Simulation summary

rhombohedral P$_4$O$_{10}$ (R3c) by r²SCAN -> density 1.95 g/cm3, decomposition energy (negative if stable) 43 meV/atom, E$_{coh}$ 5.07 eV atom⁻¹; vs expt.: density = 2.3 g/cm³ (H-form), cohesive energy = 4.9512 eV per atom (hexagonal, 0 K)